Calculated properties

Within r2SCAN+U, Mg2NiF6 in P42/mnm (at 600 K) is found to have a median free path (heat carriers) of 9.5 nm, a median speed (heat carriers) of 3.4 km/s and a median lifetime (heat carriers) of 2.5 ps.

Al2SnTe in I-42d, tetragonal (at 600 K) was studied in r2SCAN+rVV10, where its median free path (heat carriers) equals 110 nm, its median speed (heat carriers) equals 2.3 km/s and its median lifetime (heat carriers) equals 47 ps.

Within r2SCAN+rVV10, WTe2 in P-6m2 (at 600 K) is found to have a median free path (heat carriers) of 71 nm, a median speed (heat carriers) of 2.2 km/s and a median lifetime (heat carriers) of 29 ps.

Within DFT (r2SCAN), Sr3TbRhO6 in R-3c, rhombohedral (at 300 K) is found to have a median free path (heat carriers) of 28 nm, a median speed (heat carriers) of 2.9 km/s and a median lifetime (heat carriers) of 8.3 ps.

Within DFT (r2SCAN), Cu2WO4 in P-1, triclinic (at 300 K) is found to have a median free path (heat carriers) of 8.9 nm, a median speed (heat carriers) of 1.6 km/s and a median lifetime (heat carriers) of 5.2 ps.

Li3AlMo2O6(AsO4)2 in P-1, triclinic (at 300 K) was studied in DFT (r2SCAN), where its median free path (heat carriers) equals 6.6 nm, its median speed (heat carriers) equals 3.0 km/s and its median lifetime (heat carriers) equals 2.3 ps.

Tb2O(SeO3)2 in P4_2/ncm, tetragonal (at 300 K) was studied in DFT (r2SCAN), where its median free path (heat carriers) equals 25 nm, its median speed (heat carriers) equals 2.6 km/s and its median lifetime (heat carriers) equals 9.6 ps.

Within r2SCAN+U, NiGaAlO4 in Imma, orthorhombic (at 300 K) is found to have a median free path (heat carriers) of 170 nm, a median speed (heat carriers) of 4.5 km/s and a median lifetime (heat carriers) of 35 ps.

BaMg3Sn2 in C2/m (at 300 K) was studied in DFT (r2SCAN), where its median free path (heat carriers) equals 31 nm, its median speed (heat carriers) equals 2.1 km/s and its median lifetime (heat carriers) equals 13 ps.

Within DFT (r2SCAN), Ca2RuO4 in Pbca, orthorhombic (at 300 K) is found to have a median free path (heat carriers) of 35 nm, a median speed (heat carriers) of 3.3 km/s and a median lifetime (heat carriers) of 9.3 ps.

Within r2SCAN+U, PbMn2SnO8 in Cmmm, orthorhombic (at 600 K) is found to have a median free path (heat carriers) of 15 nm, a median speed (heat carriers) of 3.4 km/s and a median lifetime (heat carriers) of 4.9 ps.

MgZrTeO6 in P-31c, trigonal (at 600 K) was studied in DFT (r2SCAN), where its median free path (heat carriers) equals 8.9 nm, its median speed (heat carriers) equals 3.2 km/s and its median lifetime (heat carriers) equals 2.5 ps.